Computed values

When Al3As2Ga2P3 [Imm2, no. 44] is calculated with PBEsol, the conventional cell volume (20 atoms) is 425.0 Å³ and the volume per atom is 21.25 Å³.
When Mg2Na2O13Si5 [C2/m, no. 12] is calculated with r2SCAN, the unit cell volume is 1037 Å³ and the number of formula units Z is 4.
When BaCoGeZn2 [P4/mmm, no. 123] is calculated with r2SCAN, the unit-cell volume is 103.3 Å³, the number of formula units Z is 1 and the volume per atom is 20.66 Å³.
When corundum-type gallium oxide is calculated with PBEsol, the unit cell volume (hexagonal axes, 30 atoms) is 290.7 Å³.
We ran PBE+U on gadolinium zirconate [Fd-3m, no. 227] and found that its unit cell volume (Z = 8) is 1206 Å³.
We ran LDA on CuAu-type copper indium telluride and found that its conventional cell volume is 113.8 Å³ and its number of atoms in the cell is 4.
When NTiW [P2/m, no. 10] is calculated with r2SCAN+SOC, the unit cell volume (Z = 2) is 72.41 Å³.
We ran r2SCAN on Ga2InSc8 [Immm, no. 71] and found that its cell volume V is 487.5 Å³, its number of formula units Z is 2 and its volume per atom is 22.16 Å³.
We ran PBEsol on BaRb2Se4Sn2 [C2/m, no. 12] and found that its unit-cell volume (18 atoms) is 601.4 Å³.
When ilmenite magnesium titanate is calculated with rigid-ion Morse (force field), the volume of the unit cell (hexagonal axes, Z = 6) is 317.1 Å³.
When Cs6MgS12Sc4Ti [P2/m, no. 10] is calculated with HSE06, the cell volume V is 611.0 Å³ and the number of atoms in the cell is 24.
When SnSi7Ge3C5 [Cm] is calculated with PBE, the volume of the conventional unit cell (32 atoms) is 472.4 Å³ and the volume per atom is 14.76 Å³.
When AgAsGa2 [P3, no. 143] is calculated with r2SCAN+rVV10, the conventional cell volume (80 atoms) is 1592 Å³ and the volume per atom is 19.90 Å³.
When CsNbSe3TeTl2 [Cm, no. 8] is calculated with PET-OMat-S (machine-learned potential), the unit cell volume (Z = 2) is 608.5 Å³.
When GaInTe2 [R3m, no. 160] is calculated with rVV10, the unit cell volume (hexagonal axes) is 821.9 Å³, the number of formula units Z is 6 and the volume per atom is 34.25 Å³.
When SiSn [I213] is calculated with PBEsol, the volume of the unit cell is 364.3 Å³, the number of formula units Z is 8 and the volume per atom is 22.77 Å³.
We ran LDA on B2LaV2 [I4/mmm, no. 139] and found that its unit cell volume (Z = 2) is 145.1 Å³.
When cadmium oxide [R3m, no. 160] is calculated with r2SCAN+rVV10, the cell volume (hexagonal axes) is 386.7 Å³ and the number of formula units Z is 12.
When AuCa2Sn [P4/mmm, no. 123] is calculated with PBEsol, the volume of the conventional unit cell (4 atoms) is 99.74 Å³ and the volume per atom is 24.94 Å³.
When Ca6N3IBr2 [P-3m1] is calculated with r2SCANh, the conventional cell volume is 253.4 Å³, the number of atoms in the cell is 12 and the volume per atom is 21.12 Å³.
When ScGaAl8N10 [Cm] is calculated with r2SCAN, the unit cell volume is 435.3 Å³, the number of formula units Z is 2 and the volume per atom is 10.88 Å³.
When Mg4O5Sr [C2/m, no. 12] is calculated with MACE-MPA-0 (machine-learned potential), the unit cell volume is 231.7 Å³, the number of atoms in the cell is 20 and the volume per atom is 11.58 Å³.
When BiGeSb3SnTe8 [Pm, no. 6] is calculated with PBEsol, the unit-cell volume is 420.9 Å³, the number of atoms in the cell is 14 and the volume per atom is 30.06 Å³.
We ran r2SCAN on MgZn2-type TiZn2 and found that its volume of the unit cell (Z = 4) is 177.0 Å³ and its volume per atom is 14.75 Å³.
When AgAu [P-6m2, no. 187] is calculated with LDA, the cell volume V (2 atoms) is 32.95 Å³.
We ran r2SCAN+U on BaCoO5Ta [C2/c, no. 15] and found that its volume of the conventional unit cell is 461.8 Å³, its number of formula units Z is 4 and its volume per atom is 14.43 Å³.
We ran r2SCAN on Al2Mg2N4Sr [Cm, no. 8] and found that its unit cell volume is 221.3 Å³, its number of formula units Z is 2 and its volume per atom is 12.30 Å³.
We ran GFN1-xTB (tight binding) on Ga4NP3 [R3m, no. 160] and found that its volume of the conventional unit cell (hexagonal axes) is 487.4 Å³ and its number of formula units Z is 3.
We ran PBEsol on Cd3MgS2Te2 [Cm, no. 8] and found that its volume of the conventional unit cell (16 atoms) is 456.1 Å³.
When Al2GaN3 [P63mc, no. 186] is calculated with PBEsol, the unit-cell volume is 129.2 Å³ and the number of atoms in the cell is 12.
When silver tricyanomethanide [C2/c, no. 15] is calculated with r2SCAN+rVV10, the unit cell volume (Z = 4) is 448.0 Å³.
We ran PBEsol on dhcp cobalt and found that its unit cell volume (4 atoms) is 41.40 Å³.